Formula  Space group  Method  Magnetisation [T]
Rb3Ca2NpS6  C2/m  r2SCAN+rVV10  0.071